DFT results

## HfTaVC2(11-20) surface (space group R3m), 6.2 Å film
HSE03 results
remark: doubtful: it includes the strain energy of another functional's geometry
E_surf: 3.22 J m⁻²

## Heusler Pd2ZrAl(111) surface (space group Fm-3m)
r2SCAN meta-GGA results
E_surf: 1.68 J m⁻²

## YAu2Al2(100) surface (space group I4/mmm), 10.2 Å film
rVV10 results
remark: doubtful: it includes the strain energy of another functional's geometry
E_surf: 1.35 J m⁻²

## Li2HgSiSe4 (space group I-42m), (100) surface, 5.7 Å film
DFT (PBEsol) results
E_surf: 0.48 J m⁻²